Ca5Pb4Al in P4/mmm, at 0.5 GPa / DFT-PBEsol / volume per atom: 27.7 Å³/atom
TiNb2Mo5 in I4/mmm, no. 139 / AM05 / density of states within about 0.2 eV of the Fermi energy: 0.738 states/eV per atom